First-principles data

* Mg2ZnIn in P4/mmm: r2SCAN meta-GGA average partial charge on magnesium by Bader partitioning 1.46 e, average partial charge on zinc by Bader partitioning -1.21 e, average partial charge on indium by Bader partitioning -1.71 e
* Ti$_4$SnSb$_2$ in I$\bar{4}$2d, No. 122: r2SCAN meta-GGA average partial charge on titanium by Bader partitioning 1.09 e, average partial charge on tin by Bader partitioning -1.38 e, average partial charge on antimony by Bader partitioning -1.48 e
* MgNi2TeO6 in P21/c: r2SCAN+U average partial charge on magnesium by Bader partitioning 1.77 e, average partial charge on nickel by Bader partitioning 1.33 e, average partial charge on tellurium by Bader partitioning 3.43 e, average partial charge on oxygen by Bader partitioning -1.31 e
* Li$_2$Cr$_2$O$_7$·2H$_2$O in Cc, No. 9: r2SCAN meta-GGA average partial charge on lithium by Bader partitioning 0.91 e, average partial charge on chromium by Bader partitioning 2.19 e, average partial charge on oxygen by Bader partitioning -0.97 e, average partial charge on hydrogen by Bader partitioning 0.63 e
* C$_{16}$H$_{10}$N$_4$O$_4$PbS$_2$ in P2/c, No. 13: r2SCAN+rVV10 average partial charge on lead by Bader partitioning 1.38 e, average partial charge on carbon by Bader partitioning 0.38 e, average partial charge on oxygen by Bader partitioning -1.25 e, average partial charge on nitrogen by Bader partitioning -1.33 e, average partial charge on hydrogen by Bader partitioning 0.25 e, average partial charge on sulfur by Bader partitioning 0.17 e
* CsRbIn$_2$Cl$_4$ in P2/m, No. 10: r2SCAN+rVV10 average partial charge on cesium by Bader partitioning 0.84 e, average partial charge on rubidium by Bader partitioning 0.86 e, average partial charge on indium by Bader partitioning 0.78 e, average partial charge on chlorine by Bader partitioning -0.81 e
* C$_{10}$H$_9$ClN$_4$OS in P$\bar{1}$, No. 2: r2SCAN+rVV10 average partial charge on carbon by Bader partitioning 0.27 e, average partial charge on hydrogen by Bader partitioning 0.21 e, average partial charge on oxygen by Bader partitioning -1.24 e, average partial charge on nitrogen by Bader partitioning -0.79 e, average partial charge on sulfur by Bader partitioning 0.07 e, average partial charge on chlorine by Bader partitioning -0.27 e
* Sr2AgZn4Al3 in P-4m2: r2SCAN meta-GGA average partial charge on strontium by Bader partitioning 1.36 e, average partial charge on silver by Bader partitioning -0.57 e, average partial charge on zinc by Bader partitioning -0.87 e, average partial charge on aluminum by Bader partitioning 0.45 e
* Rb$_2$Tl$_2$SnBr$_6$ in C2/m, No. 12: r2SCAN+rVV10 average partial charge on rubidium by Bader partitioning 0.84 e, average partial charge on thallium by Bader partitioning 0.67 e, average partial charge on tin by Bader partitioning 1.19 e, average partial charge on bromine by Bader partitioning -0.70 e
* Pd4AuAl in Cmmm: r2SCAN meta-GGA average partial charge on palladium by Bader partitioning -0.32 e, average partial charge on gold by Bader partitioning -0.54 e, average partial charge on aluminum by Bader partitioning 1.82 e
* BaSrPt$_8$B$_2$ in P6/mmm, No. 191: r2SCAN meta-GGA average partial charge on barium by Bader partitioning 1.33 e, average partial charge on strontium by Bader partitioning 1.43 e, average partial charge on platinum by Bader partitioning -0.43 e, average partial charge on boron by Bader partitioning 0.33 e
* TlPaI$_6$ in C2/m, No. 12: r2SCAN+rVV10 average partial charge on thallium by Bader partitioning 0.63 e, average partial charge on protactinium by Bader partitioning 2.13 e, average partial charge on iodine by Bader partitioning -0.46 e
* Ni$_2$GaP in P2$_1$/c, No. 14: r2SCAN meta-GGA average partial charge on nickel by Bader partitioning -0.05 e, average partial charge on gallium by Bader partitioning 0.42 e, average partial charge on phosphorus by Bader partitioning -0.32 e
* AgInSe$_2$ in R$\bar{3}$m, No. 166: r2SCAN meta-GGA average partial charge on silver by Bader partitioning 0.44 e, average partial charge on indium by Bader partitioning 1.21 e, average partial charge on selenium by Bader partitioning -0.83 e
* SrNiIrCu in R3m, No. 160: r2SCAN meta-GGA average partial charge on strontium by Bader partitioning 1.41 e, average partial charge on nickel by Bader partitioning -0.22 e, average partial charge on iridium by Bader partitioning -1.03 e, average partial charge on copper by Bader partitioning -0.15 e
* Gd6FeBi2 in P-62m: r2SCAN+rVV10 average partial charge on gadolinium by Bader partitioning 0.98 e, average partial charge on iron by Bader partitioning -2.15 e, average partial charge on bismuth by Bader partitioning -1.87 e
* CoAgZn$_2$ in P4/mmm, No. 123: r2SCAN meta-GGA average partial charge on cobalt by Bader partitioning -0.12 e, average partial charge on silver by Bader partitioning -0.23 e, average partial charge on zinc by Bader partitioning 0.18 e
* C$_5$H$_9$FN$_2$O$_3$ in P2$_1$2$_1$2$_1$, No. 19: r2SCAN+rVV10 average partial charge on carbon by Bader partitioning 0.83 e, average partial charge on hydrogen by Bader partitioning 0.32 e, average partial charge on oxygen by Bader partitioning -1.28 e, average partial charge on nitrogen by Bader partitioning -1.27 e, average partial charge on fluorine by Bader partitioning -0.68 e
* La$_{12}$Co$_2$Ir$_5$ in C2/m, No. 12: r2SCAN meta-GGA average partial charge on lanthanum by Bader partitioning 1.14 e, average partial charge on cobalt by Bader partitioning -1.37 e, average partial charge on iridium by Bader partitioning -2.19 e
* TlBaBr$_3$ in Cmcm, No. 63: r2SCAN+rVV10 average partial charge on thallium by Bader partitioning 0.71 e, average partial charge on barium by Bader partitioning 1.55 e, average partial charge on bromine by Bader partitioning -0.75 e
* Sr$_{12}$Ga$_6$Sn in Im$\bar{3}$, No. 204: r2SCAN meta-GGA average partial charge on strontium by Bader partitioning 1.17 e, average partial charge on gallium by Bader partitioning -1.66 e, average partial charge on tin by Bader partitioning -2.66 e
* Y$_5$CuSe$_4$ in C2/m, No. 12: r2SCAN meta-GGA average partial charge on yttrium by Bader partitioning 1.70 e, average partial charge on copper by Bader partitioning -2.21 e, average partial charge on selenium by Bader partitioning -1.57 e
* NaPbClF$_2$ in Cmcm, No. 63: r2SCAN meta-GGA average partial charge on sodium by Bader partitioning 0.91 e, average partial charge on lead by Bader partitioning 1.51 e, average partial charge on chlorine by Bader partitioning -0.79 e, average partial charge on fluorine by Bader partitioning -0.81 e
* Nb6SnTe in Pm-3: r2SCAN meta-GGA average partial charge on niobium by Bader partitioning 0.35 e, average partial charge on tin by Bader partitioning -0.92 e, average partial charge on tellurium by Bader partitioning -1.19 e